{"formula": "SnGeSeTe", "sg": "P4/mmm", "xc": "r2SCAN", "unit cell volume [Å³]": 108.4, "number of atoms in the cell": 4}
{"formula": "Ba3PbO4", "sg": "P4mm", "xc": "HSE06+D3", "unit cell volume (8 atoms) [Å³]": 159.5}